HoCu4Ag in F-43m / r²SCAN / shear modulus 43.7 GPa / Young's modulus 117 GPa / Poisson ratio 0.34 / density 9.97 g/cm³ / hydrostatic bulk modulus 123 GPa / universal anisotropy index 0.00